Rb2Ce2MgS6 (C2/m) | r2SCAN+rVV10 | unit cell volume (22 atoms): 637.3 Å³ | volume per atom: 28.97 Å³
Pd5Pt3Si4 (I-42m) | MACE-MPA-0 (machine-learned potential) | unit cell volume (Z = 2): 375.5 Å³
YIr2P2 (P4/nmm) | DFT (PBEsol) | unit cell volume (Z = 2): 157.7 Å³ | volume per atom: 15.77 Å³
BaSF (Cmce) | r2SCAN meta-GGA | unit cell volume: 571.2 Å³ | number of formula units Z: 8 | volume per atom: 23.80 Å³
MnLiP₂ (No. 14) | DFT (PBE) | unit cell volume: 214.6 Å³ | number of atoms in the cell: 16
Ta₂LaSi₂C (No. 123) | r2SCAN meta-GGA | unit cell volume (Z = 1): 105.5 Å³ | volume per atom: 17.59 Å³
Cd₃MgS₄ (No. 215) | HSE06 hybrid DFT | unit cell volume: 197.7 Å³ | number of formula units Z: 1
Al₂NP (No. 166) | MACE-MPA-0 (machine-learned potential) | unit cell volume (hexagonal axes): 142.1 Å³ | number of atoms in the cell: 12